Within PET-MAD-S 1.6+D3(BJ) (machine-learned potential), C16H22Br6F2As2Sn in No. 2 is found to have a conventional cell volume of 671.2 Å³ and a number of atoms in the cell of 49.
CdSnP2 in R3m was studied in PET-OMAD-S (machine-learned potential), where its conventional cell volume (hexagonal axes, Z = 3) equals 302.9 Å³.
Within GGA-PBEsol, Ga6PSb5 in No. 8 is found to have a conventional cell volume (24 atoms) of 647.2 Å³.
BaCuTaS4 in No. 11 was studied in r2SCAN+rVV10, where its conventional cell volume (Z = 2) equals 342.3 Å³.
ZrNbTiN3 in No. 182 was studied in r²SCAN, where its conventional cell volume equals 133.3 Å³ and its number of formula units Z equals 2.
AgAl in P-3m1 was studied in GGA-PBEsol, where its conventional cell volume (Z = 2) equals 65.24 Å³.
Within PET-OMAD-S (machine-learned potential), Sr8AgN4 in No. 166 is found to have a conventional cell volume (hexagonal axes, Z = 3) of 1109 Å³.
InGa2AlP4 in No. 115 was studied in GGA-PBEsol, where its conventional cell volume equals 171.5 Å³, its number of formula units Z equals 1 and its volume per atom equals 21.44 Å³.
Within r²SCAN, Rb2Sn2O3 in R-3m is found to have a conventional cell volume (hexagonal axes, Z = 3) of 489.1 Å³.
Ti5Pt in P2/m was studied in EAM (force field), where its conventional cell volume (Z = 1) equals 104.1 Å³.
Within r²SCAN, Cs2Pd2Hg in No. 166 is found to have a conventional cell volume (hexagonal axes, Z = 3) of 644.0 Å³.
Within PET-MAD-S 1.6 (machine-learned potential), KRb3H4Po4 in No. 44 is found to have a conventional cell volume of 802.2 Å³ and a number of formula units Z of 2.
Within r2SCAN+U+rVV10, alpha-Fe2O3 is found to have a conventional cell volume (hexagonal axes) of 302.1 Å³, a number of atoms in the cell of 30 and a volume per atom of 10.07 Å³.
Within r²SCAN, BaSr2O3 in No. 164 is found to have a conventional cell volume (Z = 1) of 111.5 Å³ and a volume per atom of 18.59 Å³.
RhRuZn2 in Fm-3m was studied in GGA-PBE, where its conventional cell volume (Z = 4) equals 221.1 Å³.
Pb2Zr4N3 in No. 166 was studied in r2SCANh, where its conventional cell volume (hexagonal axes) equals 478.4 Å³ and its number of formula units Z equals 3.
TaC in P-62m was studied in r²SCAN, where its conventional cell volume (6 atoms) equals 72.69 Å³ and its volume per atom equals 12.11 Å³.
Within rVV10, C22H25Br2NO2S2Pb in No. 2 is found to have a conventional cell volume (Z = 2) of 1265 Å³.
Fe2ScSbS5 in P21/m was studied in HSE06+D3, where its conventional cell volume equals 380.3 Å³ and its number of formula units Z equals 2.
Within GGA-PBEsol, Sc2NbZn in P4/mmm is found to have a conventional cell volume (4 atoms) of 75.39 Å³ and a volume per atom of 18.85 Å³.
Within PET-MAD-S 1.6 (machine-learned potential), Sc2Tl in P63/mmc is found to have a conventional cell volume (Z = 2) of 138.9 Å³.
Within r²SCAN, Sb4SiS8 in No. 216 is found to have a conventional cell volume of 1349 Å³ and a number of atoms in the cell of 52.
Hg5S4Te in No. 119 was studied in r²SCAN, where its conventional cell volume equals 555.7 Å³, its number of atoms in the cell equals 20 and its volume per atom equals 27.78 Å³.
CsRb2InBr3Cl in Pm was studied in GGA-PBEsol, where its conventional cell volume equals 313.3 Å³ and its number of formula units Z equals 1.
TlLaF4 in No. 123 was studied in TM, where its conventional cell volume (6 atoms) equals 108.6 Å³.
Within LDA, α-PbO2-type SnO2 is found to have a conventional cell volume (Z = 4) of 137.8 Å³ and a volume per atom of 11.49 Å³.
Within r²SCAN, TaNb3PN3 in No. 6 is found to have a conventional cell volume (8 atoms) of 96.89 Å³.
filled skutterudite LaRu4As12 was studied in r²SCAN, where its conventional cell volume (Z = 2) equals 624.2 Å³.
Within LDA, NbTaC2 in P4/mmm is found to have a conventional cell volume of 42.99 Å³ and a number of atoms in the cell of 4.
Within r2SCAN+rVV10, C15H7FO2 in No. 2 is found to have a conventional cell volume (Z = 2) of 497.0 Å³.
Within GGA-PBE, Na2ClBr in No. 166 is found to have a conventional cell volume (hexagonal axes) of 306.9 Å³ and a number of atoms in the cell of 12.
N2S3Cl2 in No. 4 was studied in r2SCAN+D4, where its conventional cell volume equals 308.0 Å³ and its number of formula units Z equals 2.